r2SCAN+rVV10 gives Nb2CoZn in P4/mmm a cell volume V of 58.90 Å³, a number of formula units Z of 1 and a volume per atom of 14.72 Å³.
MACE-MPA-0 (machine-learned potential) predicts that Nb2In in Cmcm has a cell volume V (Z = 4) of 232.7 Å³.